First-principles data

When Zr2CuSb3 [P-4m2] is calculated with r²SCAN, Reuss's bound at 300 K, the bulk modulus in the Reuss approximation at room temperature from the r2SCAN meta-GGA is 93.6 GPa. When Ni3Ge4 [C2/m] is calculated with r²SCAN, the phonon energy at which the cumulative resistivity at 77 K reaches 50% of its total is 14 meV. When O on P's site in Cu2P7 [C2/m] (site 8j at 0.12 0.34 0.17, in the growth that favours it most) is calculated with r²SCAN with HSE06 band edges (remark: further charges may be stable), the defect formation energy at the valence band maximum (q = -1) is 2.55 eV. We ran r²SCAN+rVV10 on Ba5RhBi2 [Pbam] and found that its electronic density of states N(E_F) with SO coupling is 0.21 per eV per atom. We ran WC on Ga2Sn2Bi [I4/mmm] and found that its density of states within about 0.2 eV of the Fermi energy is 0.573 states/eV per atom. We ran r²SCAN on CuInSn [R-3m] and found that its ρλ product along [001] is 10.85 10⁻¹⁶ Ω m². When wurtzite MgSe is calculated with r²SCAN+rVV10 and r²SCAN, the largest thickness-shear coupling k² is 6.8 %, the maximum clamped-film piezoelectric constant e_31,f is 0.43 C/m² and the (e_31,f²/ε)_max is 2.9 GPa. We ran r²SCAN+rVV10 on C7H12O4 [P-1] and found that its hole mass along an axis tilted 17° from [110] is 12 m₀ and its hole mass along an axis tilted 18° from [1−10] is 32 m₀. We ran r²SCAN on Ba2PO3N [Pnma] and found that its highest infrared-active longitudinal optical mode frequency is 1110 cm^-1. When Zr6AlSn [P-6m2] is calculated with r²SCAN (remark: metallic, and in good metals electrons carry most of the heat), the electronic thermal conductivity κ_e at room temperature estimated using the Wiedemann-Franz law is 10 W/(m K), the bulk/shear modulus ratio is 3.28, the longitudinal sound velocity v_L is 4.70 km s⁻¹, the transverse elastic wave velocity v_t is 2.19 km s⁻¹, the v_m is 2.47 km s⁻¹, the θ_Debye is 263 K and the theoretical minimum κ_L is 0.65 W/(m K). When Pd7SnBi2P2 [I4/mmm] is calculated with r²SCAN, the electric field gradient V_zz at Sn is 3.86 ×10²¹ V/m², the quadrupole asymmetry parameter for tin is 0.00, the electric field gradient V_zz at Bi is -12.0 ×10²¹ V/m², the quadrupole asymmetry parameter for bismuth is 0.00, the Bi quadrupolar coupling constant C_Q (absolute value) is 122 MHz and the highest Bi NQR frequency is 20.4 MHz. When an O-site vacancy in Na2MgSi5O12 clinopyroxene (4g site at (0.32, 0.02, 0.62)) is calculated with r²SCAN with HSE06 band edges, the zero-phonon energy for hole capture at a centre of charge -1 is 6.17 eV, the relaxation energy E_rel (hole capture, initial charge -1) is 1.45 eV, the mean phonon energy of the q → q + 1 hole-capture transition with q = -1 is 76 meV, the S (Huang–Rhys, lower bound) for h⁺ capture at q = -1 is 18.9, the classical NMP hole-capture barrier (initial charge state -1) is 3.86 eV and the vertical emission energy for radiative hole capture by the -1 state is 4.73 eV. When AlB2-type BaGa2 [P6/mmm] is calculated with r²SCAN, the electron-phonon resistivity at 300 K is 84.5 μΩ·cm. When the Mössbauer hyperfine parameters of 237Np in Sr2NpSe4 [Pbam] is calculated with r²SCAN+rVV10, the isomer shift at Np nuclei (NpAl2 standard) is 0.00 mm/s. When YWO4 [Cmmm] is calculated with r²SCAN+U shifted to the HSE06 gap, the calculated onset–gap separation (E_onset − E_gap) is 1.67 eV, the direct optical absorption onset E_onset at 10 μm⁻¹ is 3.88 eV, the direct absorption coefficient at 589 nm is 0.00 per μm and the limiting efficiency of a 0.5-micrometre-thick solar cell based on the direct absorption spectrum is 2.8 %. When ordered ScTa0.5Nb0.5Ge [P-4m2] is calculated with r²SCAN, the occupation n_4s per Ge atom is 1.4, the occupied Ge 4s band centre relative to E_F is -9.08 eV, the occupation n_4p per Ge atom is 3.3 and the occupied Ge 4p band centre relative to E_F is -2.87 eV. When Sc2MgBi [P4/mmm] is calculated with r²SCAN, the net spin moment is 0.00 μB/atom. We ran r²SCAN+U+rVV10 on KBa2MnCl8 [P-1] and found that its net spin moment is 0.33 μB/atom. We ran r²SCAN on ScAu on a 6H-SiC(0001) substrate and found that its interface energy E_int is 1.56 J/m^2. We ran r²SCAN on ScZr4As5 [Immm] and found that its lightness (L*) is 67, its CIELAB a* (+ red, − green) is -1, its b* value is -2 and its CIELAB chroma is 2. We ran DFT-LDA on LaRhAl4Si2 [P4/mmm] and found that its density of states within about 0.2 eV of the Fermi energy is 0.317 states/eV per atom. We ran r²SCAN on PrRhIn [P-62m] and found that its ħω_p is 3.33 eV, its RMS Fermi velocity is 3.65 ×10⁵ m/s, its resistivity–mean free path product (ρλ) is 17.6 ×10⁻¹⁶ Ω m², its minimum plasma frequency is 2.81 eV, its largest principal plasma frequency is 4.18 eV and its resistivity–mean free path product along the best axis is 11.4 ×10⁻¹⁶ Ω m². We ran r²SCAN on TaCo2Ir [I-4m2] and found that its net spin moment is 0.66 μB/atom. We ran GGA-PBEsol on Ni6CuAgIn4 [I4/mmm] (in the unit cell of Ni6CuAgAl4) and found that its density of states within about 0.4 eV of the Fermi energy is 0.445 states/eV per atom, its shear modulus (VRH average) is 75.22 GPa, its VRH-averaged elastic modulus E is 209.0 GPa, its C11 is 478.7 GPa, its C12 is 169.1 GPa and its C13 is 300.8 GPa. When CoPt2Te4 [P-3m1] is calculated with r²SCAN+rVV10, the enthalpy of formation is -0.34 eV atom⁻¹. We ran r²SCAN on NbVMn [Amm2] and found that its d ln M/d ln V is 3.19 and its bulk modulus is 151 GPa. We ran r²SCAN+rVV10 with HSE06 band edges on a Zn atom occupying a Cu lattice site in Cu2MgGeTe4 [I-42m] and found that its (+1/0) defect level above the top of the valence band is 0.85 eV and its (+1/0) defect level below the bottom of the conduction band is 0.03 eV. When Tl2BiF5 [Immm] is calculated with r²SCAN, the shortest Bi–F bond length is 2.26 Å and the shortest Tl–F bond length is 2.68 Å. When La2TiVO6 [P21/c] is calculated with r²SCAN+U, the calculated band gap is 1.03 eV. We ran r²SCAN on Sr2RhSnO6 [P21/c] and found that its ⟨μ_spin(Rh)⟩ including induced moments is 1 Bohr magnetons. When YVW2O8 [P2/c] is calculated with r²SCAN+U, the net spin moment is 0.33 μB/atom. We ran r²SCAN+rVV10 with HSE06 band edges on Cs vacancy in Cs2RbGe2Br7 [C2/m] and found that its (0/-1) defect level above the top of the valence band is 0.01 eV and its (0/-1) defect level below the bottom of the conduction band is 1.76 eV.